Calculated properties

MACE-MPA-0 (machine-learned potential) run on MgHg5S2Te4 (space group P3m1) (remark: without LO-TO splitting) finished: maximum zone-center phonon frequency (no LO-TO splitting) = 255 cm^-1
MACE-MPA-0 (machine-learned potential) run on LaCo2GeP (space group I4mm) finished: minimum optical phonon frequency ω_min at the Γ point (imaginary modes negative) = 121.1 cm^-1